revPBE gives HgGeO3 (space group R-3c) a unit cell volume (hexagonal axes, Z = 6) of 342.2 Å³.

MACE-MPA-0 (machine-learned potential) predicts that CoFeNi2 (space group #47) (remark: not the ground state) has a unit cell volume (4 atoms) of 44.84 Å³ and a volume per atom of 11.21 Å³.

PBEsol gives TaNb3N4 (space group #166) a unit cell volume (hexagonal axes, 24 atoms) of 252.1 Å³ and a volume per atom of 10.50 Å³.

PBE gives KLiSO (space group P3m1) a unit cell volume (Z = 2) of 168.7 Å³.